DFT results

[PBEsol] bcc silver: unit-cell volume = 33.64 Å³, number of atoms in the cell = 2
[PET-OMAD-S (machine-learned potential)] LiNbSe3 (R-3c): unit cell volume (hexagonal axes) = 659.1 Å³, number of atoms in the cell = 30, volume per atom = 21.97 Å³
[r²SCAN] SrTiH5 (Pnma): unit cell volume = 298.2 Å³, number of formula units Z = 4, volume per atom = 10.65 Å³
[MACE-MPA-0 (machine-learned potential)] MgSnO3 (magnesium metastannate) (I4/mcm): unit cell volume = 243.8 Å³, number of formula units Z = 4